| crystal | symmetry | system | experimental value | functional | result |
|---|---|---|---|---|---|
| Fr2PdF5 | P4/mmm | +1% biaxial strain in the (001) plane | - | DFT-r2SCAN | strain perpendicular to the (001) plane -0.343 % |
| rubidium tetrafluoroborate | No. 62 | (100) slab, Rb-terminated, with F beneath, from the bulk band edges | - | DFT-r2SCAN | surface ionization energy 8.4 eV |
| Sc2InAlN4 | P4mm | - | - | DFT-HSE06 | E_form -1.2 eV atom⁻¹ |
| gallium(III) nitride | No. 136 | at 4 GPa | GaN (P63mc) at ambient pressure: band gap = 3.4 eV (bulk) | HSEsol | theoretical min. direct gap 3.260 eV |
| Zr2Mn2C3 | No. 12 | - | - | DFT-r2SCAN | Zr 4d partial density of states at the Fermi level per eV per Zr atom 0.091; Mn 3d partial density of states at the Fermi level per eV per Mn atom 0.16; C 2p partial density of states at the Fermi level per eV per C atom 0.042 |
| tetragonal PaAs2(001)/cubic Co2MnSi(110) junction | - | - | - | r2SCAN+rVV10 | work of separation (WoS) 2.43 J m⁻²; shortest distance across the interface 2.30 Å; contact potential difference Φ(PaAs2) − Φ(Co2MnSi) -0.09 eV |
| GeSi13 | No. 8 | +0.8% uniaxial strain along [010] | - | DFT-r2SCAN | volume 20 Å3/atom |
| Ag3TaSeTe3 | No. 160 | - | - | MVS | theoretical min. direct gap 0.756 eV |
| ZnCoCr4O8 | No. 216 | - | - | r2SCAN+U | specific heat at constant volume at 298 K 0.548 kJ/(kg K) |
| InGeO3 | No. 162 | hole-type charge carriers | - | HSE06 + SOC | Seebeck coefficient at 900 K and a carrier concentration of 1e+18 cm⁻³ 728 μV K⁻¹; Seebeck coefficient at 900 K and a carrier concentration of 1e+19 cm⁻³ 530 μV K⁻¹; Seebeck coefficient at 900 K and a carrier concentration of 1e+20 cm⁻³ 334 μV K⁻¹; Seebeck coefficient at 900 K and a carrier concentration of 1e+21 cm⁻³ 155 μV K⁻¹ |
| Zr2Al3 | No. 43 | -3% biaxial strain in the (001) plane | - | rVV10 | electronic DOS in a window of about ±0.2 eV centered on the Fermi energy 0.552 states/eV per atom; energy difference ΔE with respect to the unstrained lattice 26.25 meV per atom; avg. in-plane stress (+ = tension) -7.865 GPa |
| CoRh2O4 | Fd-3m | start: r²SCAN | - | DFT (r2SCAN) | band gap of the r2SCAN starting point for G0W0 1.05 eV |